First-principles data

According to r²SCAN, CrVAs4 in Cm has an elastic stiffness C44 of 103 GPa, an elastic stiffness C55 of 84.4 GPa, an elastic stiffness C66 of 74.4 GPa, an elastic stiffness C15 of 8.4 GPa, an elastic stiffness C25 of 8.8 GPa and an elastic stiffness C35 of -6.7 GPa. At the r²SCAN level, Ir3Zr2Sc2 in R-3m shows an elastic stiffness C11 of 252 GPa, an elastic stiffness C12 of 116 GPa, an elastic stiffness C13 of 113 GPa, an elastic stiffness C33 of 204 GPa, an elastic stiffness C44 of 78.1 GPa and an elastic stiffness C14 of 23.2 GPa.